{"compound": "WSn₃O₆", "space_group": "R3̄, #148", "method": "r2SCAN meta-GGA", "magnetic moment [μB/atom]": 0.0}
{"compound": "InZrY₂", "space_group": "P4/mmm, #123", "method": "r2SCAN meta-GGA", "shear modulus [GPa]": 33.0, "E-modulus [GPa]": 83.9, "ν": 0.27, "density ρ [g/cc]": 5.78, "bulk modulus −V(∂P/∂V) [GPa]": 60.8, "universal anisotropy index A^U": 2.2}
{"compound": "PdAu5Sn8", "space_group": "I-4", "method": "r2SCAN meta-GGA", "Fermi-level density of states [per eV per atom]": 0.38}
{"compound": "Pb₈InRb₅", "space_group": "R3̄m, #166", "system": "CB electrons", "method": "r2SCAN with spin–orbit coupling", "remark": "The undoped crystal's own electrons and holes change the coefficient by 10 μV/K or more up to 10¹⁹ per cm³ at 600 K and up to 10²⁰ at 900 K, and the second set's often at heavier doping and lower temperature too. Those values hang on the gap, and on giving electrons and holes the same relaxation time. r2SCAN usually makes a gap too narrow. HSE06 gives these bands a gap of 0.50 eV", "(PF/τ)_max (300 K) [×10¹⁰ W/(m K² s)]": 20, "(PF/τ)_max (600 K) [×10¹⁰ W/(m K² s)]": 33, "(PF/τ)_max (900 K) [×10¹⁰ W/(m K² s)]": 37}
{"compound": "NaSn(AsO4)(CO3)", "space_group": "P21", "method": "r2SCAN meta-GGA", "average Bader volume of Na [Å3]": 10.1, "average Bader volume of Sn [Å3]": 10.2, "average Bader volume of C [Å3]": 3.5, "average Bader volume of As [Å3]": 7.6, "average Bader volume of O [Å3]": 17.0}
{"compound": "GdNaCl₄", "space_group": "P1̄, #2", "method": "r2SCAN+rVV10", "magnitude of e²qQ/h at the Gd site [MHz]": 220, "highest zero-field quadrupole resonance frequency of the Gd nuclei [MHz]": 119}
{"compound": "Mo₂ZrO₈", "space_group": "P3̄m1, #164", "system": "Cu_Mo defect, 16.7% Cu substitution", "method": "HSE06+D3(BJ)", "remark": "doubtful", "theoretical width of the largest electronic gap close to EF [eV]": 1.692}
{"compound": "KNO₂", "space_group": "Cm, #8", "method": "r2SCAN meta-GGA", "E_form [eV per atom]": -1.0, "observed": "formation enthalpy = -370.2 kJ/mol, or -0.9592 eV/atom (monoclinic, 298 K)"}
{"compound": "Lu₂BaO₄", "space_group": "Pnma, #62", "method": "HSE06 hybrid DFT", "theoretical lowest direct bandgap [eV]": 4.69}
{"compound": "ZrMgBaSe₄", "space_group": "P4/nbm, #125", "system": "under biaxial strain of +1.6% in the (001) plane", "method": "PET-OMat-S (machine-learned potential)", "average volume per atom [Å^3/atom]": 34}
{"compound": "Ga₃AgAs₂Te₂", "space_group": "P4̄m2, #115", "method": "r2SCAN meta-GGA", "remark": "doubtful: the gap is so narrow that the bands may be inverted", "electron effective mass m* [m0]": 0.04}
{"compound": "Fe₂Y₅Se₂", "space_group": "Cmcm, #63", "method": "r2SCAN meta-GGA", "average Bader volume of Y [Å3]": 19.2, "average Bader volume of Fe [Å3]": 25.1, "average Bader volume of Se [Å3]": 32.2}